crystal & space group & method & result \\
\hline
LaAgSeSO$_8$ & #156 & hybrid DFT (HSE06) & conventional cell volume (Z = 1) 192.1 Å³ \\
TlCeP$_2$Se$_6$ & #14 & r²SCAN+rVV10 & conventional cell volume 1064 Å³; number of atoms in the cell 40; volume per atom 26.60 Å³ \\
CrSi$_4$NbN$_6$ & #164 & DFT-PBEsol & conventional cell volume 107.8 Å³; number of formula units Z 1 \\
fcc Ta & - & MS2 & conventional cell volume (4 atoms) 72.71 Å³ \\
rock-salt LiCl & #225 & DFT (r2SCAN) & conventional cell volume 133.6 Å³; number of atoms in the cell 8 \\
Cs$_3$SrPu$_2$O$_9$ & #8 & DFT (r2SCAN) & conventional cell volume (30 atoms) 536.4 Å³ \\
GaTi & #166 & MACE-MPA-0 (machine-learned potential) & conventional cell volume (hexagonal axes) 97.00 Å³; number of formula units Z 3 \\
SnZnS2 & R3m & DFT (LDA) & conventional cell volume (hexagonal axes, 12 atoms) 274.9 Å³ \\
BaPbHf$_2$O$_6$ & #225 & r²SCAN+rVV10 & conventional cell volume (Z = 4) 568.8 Å³; volume per atom 14.22 Å³ \\
CaSeO4 & I41/a & PET-OMAD-S (machine-learned potential) & conventional cell volume 294.7 Å³; number of atoms in the cell 24 \\
MgZn$_5$O$_6$ & #156 & CHGNet 0.3.0+D3(BJ) (machine-learned potential) & conventional cell volume (Z = 1) 144.9 Å³ \\
Mg$_2$HfSnO$_6$ & #146 & DFT (r2SCAN) & conventional cell volume (hexagonal axes, 30 atoms) 337.5 Å³ \\